DFT results

| Compound | Space group | lab value | Theory | Remark | Result |
|---|---|---|---|---|---|
| Ba2CaWO6 | C2/m | - | DFT-r2SCAN | - | theoretical density 6.66 g/cc |
| amorphous (SiO2)0.907(B2O3)0.093 | - | - | r2SCAN+rVV10 | a learned potential made the glass | density (d) 2.191 g/cc; elastic modulus (E) 54.596 GPa; cation coordination number (mean) 3.818; mean nearest-neighbour bond distance 1.585 Å; formation energy -2.901 eV atom⁻¹ |
| Ta2Ge | #62 | - | DFT-r2SCAN | - | theoretical density 14.27 g/cc; E_hull (compound itself excluded from the hull) 6 meV per atom; cohesive energy 6.98 eV atom⁻¹; density of states at the Fermi level 0.33 per eV per atom |
| GaAlVO4 | Imma | - | r2SCAN+U | - | theoretical density 5.03 g/cc |
| magnesium tellurite (MgTeO3) | #36 | - | r2SCAN+rVV10 | - | theoretical density 4.40 g/cc; cohesive energy 4.46 eV atom⁻¹ |
| amorphous Ge14Se48Te38 | - | - | r2SCAN+rVV10 | a learned potential made the glass | mass per unit volume 4.88 g/cc |
| amorphous Sb20Te35Se45 | - | - | r2SCAN+rVV10 | a learned potential made the glass | density (d) 5.392 g/cc; elastic modulus (E) 20.397 GPa; mean nearest-neighbour bond distance 2.684 Å; formation energy -0.034 eV atom⁻¹ |
| Sc3InO | P63/mmc | - | DFT-r2SCAN | - | theoretical density 5.01 g/cc; E_hull (compound itself excluded from the hull) -22 meV per atom; cohesive energy 5.08 eV atom⁻¹; density of states at the Fermi level 0.59 per eV per atom |
| Sr2Mg2As3 | #12 | - | r2SCAN+rVV10 | - | theoretical density 4.14 g/cc; E_hull (compound itself excluded from the hull) 26 meV per atom; cohesive energy 3.56 eV atom⁻¹ |
| Rb4Cd7In3Sb13 | R3m | - | r2SCAN+rVV10 | - | theoretical density 5.70 g/cc; E_hull (compound itself excluded from the hull) -16 meV per atom; cohesive energy 2.42 eV atom⁻¹ |
| vanadium arsenide (VAs) | #194 | VAs (Pnma): density 6.28 g/cm³ | r2SCAN+rVV10 | - | theoretical density 6.47 g/cc; cohesive energy 4.67 eV atom⁻¹; density of states at the Fermi level 0.304 per eV per atom |
| SiTeS | #14 | - | r2SCAN+rVV10 | - | theoretical density 3.57 g/cc; E_hull (compound itself excluded from the hull) 28 meV per atom; cohesive energy 3.86 eV atom⁻¹ |
| ruthenium trioxide (RuO3) | #40 | - | r2SCAN+rVV10 | - | theoretical density 4.43 g/cc; E_hull (compound itself excluded from the hull) 319 meV per atom; cohesive energy 4.44 eV atom⁻¹ |
| MnCoAl5 | #63 | - | DFT-PBEsol | - | theoretical density 4.30 g/cc; E_hull (compound itself excluded from the hull) 19 meV per atom; density of states at the Fermi level 0.44 per eV per atom |
| amorphous Si0.63Y0.25Al0.12O1.253N0.374 | - | - | r2SCAN+rVV10 | a learned potential made the glass | density (d) 3.459 g/cc; elastic modulus (E) 124 GPa; cation coordination number (mean) 4.71; mean nearest-neighbour bond distance 1.924 Å; formation energy -2.76 eV atom⁻¹ |
| amorphous (In2O3)0.709(SnO2)0.291 | - | - | r2SCAN+rVV10 | a learned potential made the glass | density (d) 6.872 g/cc; elastic modulus (E) 112.876 GPa; cation coordination number (mean) 5.710; mean nearest-neighbour bond distance 2.145 Å; formation energy -1.785 eV atom⁻¹ |